First-principles data

| formula | space group | theory | result |
|---|---|---|---|
| MgHgZn6S8 | P3m1 | PET-MAD-S 1.6 (machine-learned potential) | unit-cell volume 331.6 Å³; number of formula units Z 1; volume per atom 20.73 Å³ |
| beta-mercury sulfide | F-43m | CHGNet 0.3.0 (machine-learned potential) | unit-cell volume (Z = 4) 216.0 Å³ |
| Zn2CuGaSe4 | Pmm2 | MACE-MPA-0 (machine-learned potential) | unit-cell volume 187.1 Å³; number of formula units Z 1 |
| Al2GaTe3 | C2/m | rev-vdW-DF2 | unit-cell volume (Z = 4) 746.4 Å³; volume per atom 31.10 Å³ |
| Nb2CuSi2 | Immm | DFT (r2SCAN) | unit-cell volume 145.0 Å³; number of formula units Z 2 |
| TlSnS3 | P-1 | r2SCAN+rVV10 | unit-cell volume (10 atoms) 259.6 Å³ |
| Fe6CoAl | Cmmm | DFT (r2SCAN) | unit-cell volume (64 atoms) 760.3 Å³ |
| Zr6MnSn2 | P-62m | DFT (PBEsol) | unit-cell volume (Z = 1) 187.0 Å³; volume per atom 20.77 Å³ |